Simulation summary

[hybrid DFT (HSE06)] PbTeS (88.6% S) (space group Fm-3m), statistically disordered mixed crystal: computed band gap bowing parameter = -0.03 eV